Computed values

| crystal | symmetry | functional | remark | result |
|---|---|---|---|---|
| perovskite-type copper(II) tantalate | #47 | r2SCAN+U | - | magnetic moment 0.50 μB/formula unit |
| La3Ag | P4/mmm | r2SCAN | - | total spin moment 0.87 μB/formula unit |
| Sr2SnMnO6 | #164 | PBEsol | not the ground state | total magnetic moment per formula unit 3.0 μB |
| Cd4Al6O13 | #45 | r2SCAN | - | total magnetic moment 0.00 μB per formula unit |
| Ba4Pd2ZrO8 | Immm | HSE06 | - | magnetic moment 0.00 μB/formula unit |
| Ti2Co4GaAl | #123 | PBEsol | other calculations of this phase find no net moment | total magnetic moment per formula unit 1.46 μB |
| Ti2FeCu | #225 | PBE | - | net moment per formula unit 0.00 μB |
| CuCo3Pt2 | #10 | PBEsol | another spin order may be lower | net moment per formula unit 5.88 μB |